DFT results

[r²SCAN] Y5Bi3F (space group P63/mcm) (remark: the magnetic order is undecided): net magnetic moment = 0.00 μB per formula unit
[optB88-vdW] spinel LiTi2O4 (space group Fd-3m): net magnetic moment = 0.00 μB per formula unit
[HISS] BaSrRu2Te2O12 (space group C2, no. 5) (remark: another spin order may be lower): net magnetic moment = 4.00 μB per formula unit
[r²SCAN] AgCu(SO4)2 (space group C2/m, no. 12): net magnetic moment = 0.00 μB per formula unit
[r²SCAN+rVV10] SrAuGa (space group Pnma, no. 62): net magnetic moment = 0.00 μB per formula unit
[r²SCAN] Pd2AgCd3 (space group P4/mmm, no. 123): net magnetic moment = 0.00 μB per formula unit
[r²SCAN] L21 Co2ZrSn: net magnetic moment = 2.0 μB per formula unit
[r²SCAN] Zr2NiGe2 (space group C2/m, no. 12): net magnetic moment = 0.00 μB per formula unit
[PBE] NaBeN (space group P63/mmc): net magnetic moment = 0.00 μB per formula unit
[r²SCAN] Y2Ge3N4 (space group I4/mmm): net magnetic moment = 0.00 μB per formula unit
[r²SCAN] MgP4 (space group P21/c, no. 14): net magnetic moment = 0.00 μB per formula unit
[r²SCAN] Ti6NbZn5 (space group Cmmm, no. 65): net magnetic moment = 0.00 μB per formula unit